First-principles data

Formula  Symmetry  Method  Volume [Å³/atom]
HgPb₃Se₃Te  R3m  DFT-r2SCAN  32.4